Computed values

ZrAl3 on SiGe(001)
functional: r²SCAN with HSE06 band edges
remark: this method failed its lab check
n-type SBH: 0.07 eV
p-type SBH: 0.96 eV